crystal  symmetry  method  result
cubic Mg8SiGe3  Pm-3m, cubic  PBEsol  conventional cell volume 256.2 Å³; number of atoms in the cell 12; volume per atom 21.35 Å³
delafossite AgInO2  R-3m  PET-OMAD-S (machine-learned potential)  cell volume (hexagonal axes, 12 atoms) 176.1 Å³
hexagonal HfPdSb  P-62m, hexagonal  TM  conventional cell volume (9 atoms) 170.7 Å³; volume per atom 18.97 Å³
triclinic MgSe2O7  P-1, triclinic  r2SCAN  unit cell volume (Z = 2) 300.6 Å³